DFT results

r²SCAN predicts that a (11-20) slab of Cu2HfSn [No. 194] (remark: on (11−20), with the saddle 0.78 eV below the gas) has a dissociative adsorption barrier of gas-phase H2O (r2SCAN) of 0.00 eV.